Crystal & Space group & Method & Remark & Result & experiment \\
\hline
RhAuZn$_{2}$ & P4/mmm, no. 123 & r²SCAN & - & formation energy relative to the convex hull 23 meV per atom; cohesive energy 3.33 eV atom⁻¹; total DOS at the Fermi energy 0.32 per eV per atom; band-structure Sommerfeld coefficient γ$_{band}$ 3.00 mJ/(mol K²); mass density 12.43 g/cm³; ΔE$_{f}$ with SOC -0.387 eV atom⁻¹ & - \\
Ru & P63/mmc & r²SCAN & - & Cv (T = 50 K) 5.0 J/(mol K); Cv (T = 100 K) 15.2 J/(mol K); Cv (T = 200 K) 21.8 J/(mol K); Cv (T = 298 K) 23.5 J/(mol K); Cv (T = 600 K) 24.6 J/(mol K); Cv (T = 1000 K) 24.8 J/(mol K) & Ru (hexagonal, P63/mmc): heat capacity 24.1 J/(mol K) (298 K) \\
YNi2Sn & P63/mmc & r²SCAN & - & formation energy relative to the convex hull 30 meV per atom; cohesive energy 4.68 eV atom⁻¹; total DOS at the Fermi energy 0.55 per eV per atom; band-structure Sommerfeld coefficient γ$_{band}$ 5.20 mJ/(mol K²); mass density 7.67 g/cm³; ΔE$_{f}$ with SOC -0.513 eV atom⁻¹ & - \\
MgZr$_{2}$Pd$_{2}$ & P4$_{2}$/mnm, no. 136 & r²SCAN & - & formation energy relative to the convex hull 0.0 meV per atom; cohesive energy 4.85 eV atom⁻¹; total DOS at the Fermi energy 0.64 per eV per atom; band-structure Sommerfeld coefficient γ$_{band}$ 7.55 mJ/(mol K²); mass density 7.22 g/cm³ & - \\
CHKN2 & P212121 & r²SCAN+rVV10 & - & S$_{vib}$(50 K) 12.5 J/(mol K); S$_{vib}$(100 K) 37.5 J/(mol K); S$_{vib}$(200 K) 77.5 J/(mol K); S$_{vib}$(298 K) 106.0 J/(mol K); S$_{vib}$(600 K) 167.0 J/(mol K); S$_{vib}$(1000 K) 219.5 J/(mol K) & - \\
Mg$_{4}$Zn & I4/m, no. 87 & r²SCAN & - & formation energy relative to the convex hull 64 meV per atom; cohesive energy 1.65 eV atom⁻¹; total DOS at the Fermi energy 0.36 per eV per atom; band-structure Sommerfeld coefficient γ$_{band}$ 4.30 mJ/(mol K²); mass density 2.63 g/cm³ & - \\
LaTaN3 & P21/c & r²SCAN, harmonic & - & upper-to-lower edge frequency ratio of the lowest phonon band gap (r2SCAN, 1 if no gap) 1; zero-point energy (r2SCAN) 64.9 meV per atom; vibrational entropy S$_{vib}$ at 298 K (r2SCAN) 107.5 J/(mol K) & - \\
inverse spinel NiGa$_{2}$O$_{4}$ & P4$_{1}$22, no. 91 & r²SCAN+U & - & S$_{vib}$(50 K) 3.5 J/(mol K); S$_{vib}$(100 K) 21.0 J/(mol K); S$_{vib}$(200 K) 69.3 J/(mol K); S$_{vib}$(298 K) 115.5 J/(mol K); S$_{vib}$(600 K) 219.1 J/(mol K); S$_{vib}$(1000 K) 303.8 J/(mol K) & NiGa2O4 (Fd-3m): standard entropy 130.2 J/(mol K) (298 K) \\
Fe$_{3}$Ge$_{2}$ & R-3m, no. 166 & r²SCAN & - & S$_{vib}$(50 K) 8.5 J/(mol K); S$_{vib}$(100 K) 39.0 J/(mol K); S$_{vib}$(200 K) 100.5 J/(mol K); S$_{vib}$(298 K) 144.5 J/(mol K); S$_{vib}$(600 K) 228.0 J/(mol K); S$_{vib}$(1000 K) 290.5 J/(mol K) & - \\
amorphous AlYNi (atomic ratio Al:Y:Ni = 88:6.4:5.6) & - & r²SCAN & a learned potential made the glass & D(E$_{F}$) 0.38 per eV per atom; γ$_{bare}$ 1.07 ×10⁻⁴ k_B/K per atom & - \\
TaFe2 & Fd-3m & r²SCAN & - & formation energy relative to the convex hull 0.0 meV per atom; cohesive energy 5.84 eV atom⁻¹; total DOS at the Fermi energy 1.00 per eV per atom; band-structure Sommerfeld coefficient γ$_{band}$ 7.11 mJ/(mol K²); mass density 12.07 g/cm³; ΔE$_{f}$ with SOC -0.087 eV atom⁻¹ & TaFe2 (P63/mmc): formation enthalpy -57.8 kJ/mol \\
KMoO$_{2}$(AsO$_{4}$) & Pnma, no. 62 & r²SCAN & - & Cv (T = 50 K) 34.2 J/(mol K); Cv (T = 100 K) 80.1 J/(mol K); Cv (T = 200 K) 135.0 J/(mol K); Cv (T = 298 K) 165.6 J/(mol K); Cv (T = 600 K) 203.4 J/(mol K); Cv (T = 1000 K) 216.0 J/(mol K) & - \\